DFT results

Compound & Symmetry & Theory & Result \\
\hline
perovskite CaMoO$_{3}$ & - & DFT-PBEsol & volume of the conventional unit cell (20 atoms) 231.6 Å³; volume per atom 11.58 Å³ \\
BiRuO3 & R3c & DFT-r2SCAN & conventional cell volume (hexagonal axes) 363.0 Å³; number of atoms in the cell 30 \\